Q: What does r²SCAN+SOC give for Ti2Ge (space group I4/mcm)?
A: The unit-cell volume is 193.8 Å³, the number of formula units Z is 4 and the volume per atom is 16.15 Å³.

Q: What does DFT-PBEsol give for rhombohedral Ag₂GaSr (space group No. 166)?
A: The cell volume V (hexagonal axes, 12 atoms) is 283.9 Å³.

Q: What does DFT-r2SCAN give for LaAu5 (space group F-43m)?
A: The conventional cell volume (Z = 4) is 489.4 Å³.

Task: estimate the r²SCAN+rVV10 result for hexagonal CrN₈Si₄W (space group No. 187).
Answer: cell volume V (14 atoms) 139.3 Å³

Q: What does LAK give for bcc tungsten?
A: The cell volume is 33.00 Å³, the number of atoms in the cell is 2 and the volume per atom is 16.50 Å³.

Q: What does r²SCAN+D3(BJ)-ATM give for K4BeP2 (space group R-3m)?
A: The unit-cell volume (hexagonal axes, Z = 3) is 660.7 Å³ and the volume per atom is 31.46 Å³.

Task: estimate the DFT-r2SCAN result for CsCl-type thallium bromide (space group No. 221).
Answer: cell volume 63.84 Å³ and number of formula units Z 1

Task: estimate the r²SCAN+rVV10 result for monoclinic Al₄KNa₃Te₆ (space group No. 12).
Answer: conventional cell volume 863.0 Å³, number of formula units Z 2 and volume per atom 30.82 Å³